Simulation summary

Within HSE06, amorphous germanium-silicon-selenium (18 at.% Ge, 7 at.% Si and 75 at.% Se) (remark: a learned potential made the glass) is found to have a calculated bandgap without tail states of 2.593 eV.